[r2SCAN+rVV10, for the best-conducting or the mean polarisation] ZrN in No. 194: photon energy for an interband contribution of 1 to the imaginary permittivity (light polarized along the best-conducting direction or polarization-averaged) = 2.02 eV